First-principles data

RuB2(110) [Pmmn]/SnO2(110) [P42/mnm] interface, lattice match 2
functional: r2SCAN+rVV10
shortest interfacial contact distance: 1.44 Å
dipole potential step across the interface: -0.589 eV